First-principles data

CuAu12Zn3 (P4/mmm, #123); r²SCAN; energy above hull: 22 meV/atom; cohesive energy: 3.18 eV/atom; states at Fermi level: 0.31 per eV per atom; unenhanced Sommerfeld coefficient: 11.5 mJ/(mol K²); density: 16.48 g/cm³; formation energy with spin-orbit coupling: -0.108 eV/atom
Sc2Zr3In3 (Pmmm, #47); r²SCAN; energy above hull: 55 meV/atom; cohesive energy: 4.41 eV/atom; states at Fermi level: 0.84 per eV per atom; unenhanced Sommerfeld coefficient: 15.92 mJ/(mol K²); density: 6.57 g/cm³
Sc2WRu5Si2 (P4/mbm); r²SCAN; energy above hull: 0.0 meV/atom; cohesive energy: 6.33 eV/atom; states at Fermi level: 0.08 per eV per atom; unenhanced Sommerfeld coefficient: 2.0 mJ/(mol K²); density: 9.21 g/cm³; formation energy with spin-orbit coupling: -0.644 eV/atom
Sc3Mn2Co7 (R-3m, #166); r²SCAN; energy above hull: 47 meV/atom; cohesive energy: 4.52 eV/atom; states at Fermi level: 0.78 per eV per atom; unenhanced Sommerfeld coefficient: 22.0 mJ/(mol K²); density: 6.58 g/cm³
ScPt2Si3 (C2/m, #12); r²SCAN; energy above hull: 83 meV/atom; cohesive energy: 5.69 eV/atom; states at Fermi level: 0.23 per eV per atom; unenhanced Sommerfeld coefficient: 3.18 mJ/(mol K²); density: 9.02 g/cm³; formation energy with spin-orbit coupling: -0.789 eV/atom
YScCoRu (F-43m, #216); r²SCAN; energy above hull: 91 meV/atom; cohesive energy: 5.07 eV/atom; states at Fermi level: 0.63 per eV per atom; unenhanced Sommerfeld coefficient: 5.96 mJ/(mol K²); density: 6.83 g/cm³
Y6NiS5 (C2/m, #12); r²SCAN; energy above hull: 0.0 meV/atom; cohesive energy: 5.65 eV/atom; states at Fermi level: 0.27 per eV per atom; unenhanced Sommerfeld coefficient: 7.7 mJ/(mol K²); density: 4.85 g/cm³
V4MoMn (P-3m1, #164); r²SCAN; energy above hull: 30 meV/atom; cohesive energy: 4.69 eV/atom; states at Fermi level: 0.60 per eV per atom; unenhanced Sommerfeld coefficient: 8.46 mJ/(mol K²); density: 7.23 g/cm³
lanthanum nickel borocarbide (LaNi2B2C) (I4/mmm, #139); r²SCAN; energy above hull: 3 meV/atom; cohesive energy: 6.01 eV/atom; states at Fermi level: 0.36 per eV per atom; unenhanced Sommerfeld coefficient: 5.04 mJ/(mol K²); density: 6.90 g/cm³
Ca2Zn7 (R-3m, #166); r²SCAN; energy above hull: 6 meV/atom; cohesive energy: 1.88 eV/atom; states at Fermi level: 0.31 per eV per atom; unenhanced Sommerfeld coefficient: 6.48 mJ/(mol K²); density: 5.56 g/cm³
Y4PtPSe2 (P2/m, #10); r²SCAN; energy above hull: 69 meV/atom; cohesive energy: 5.64 eV/atom; states at Fermi level: 0.63 per eV per atom; unenhanced Sommerfeld coefficient: 11.84 mJ/(mol K²); density: 6.38 g/cm³; formation energy with spin-orbit coupling: -1.810 eV/atom
Y2TeS (R-3m, #166); r2SCAN+rVV10; energy above hull: 37 meV/atom; cohesive energy: 5.51 eV/atom; states at Fermi level: 0.27 per eV per atom; unenhanced Sommerfeld coefficient: 2.60 mJ/(mol K²); density: 5.65 g/cm³; formation energy with spin-orbit coupling: -1.941 eV/atom